DFT results

SbBO<sub>3</sub> [P-1, triclinic] by r2SCAN+rVV10 -> electron mass (at 22° from the normal to the bc plane) 0.82 m_e, electron mass (at 17° from [11−1]) 1.1 m_e, electron mass (at 4° from [101]) 2.9 m_e